Calculated properties

GaMg2NaTe4 in No. 31
functional: r²SCAN+rVV10
unit-cell volume: 539.8 Å³
number of formula units Z: 2

NiLuSiN in No. 129
functional: r2SCAN meta-GGA
conventional cell volume (Z = 2): 103.8 Å³